First-principles data

We ran r²SCAN on tetragonal CsBeP (cesium beryllium phosphide) (P4/nmm) and found that its volume of the unit cell (Z = 2) is 194.0 Å³ and its volume per atom is 32.34 Å³.

When cubic Sc3BSn (Pm-3m) is calculated with revTPSS, the unit cell volume (Z = 1) is 99.06 Å³.

When monoclinic C13H15ClN2O6 (P21) is calculated with r2SCAN+rVV10, the unit cell volume is 695.6 Å³ and the number of atoms in the cell is 74.

We ran r²SCAN on orthorhombic LaVS3 (lanthanum vanadium sulfide) (Pnma) and found that its conventional cell volume (Z = 4) is 398.4 Å³.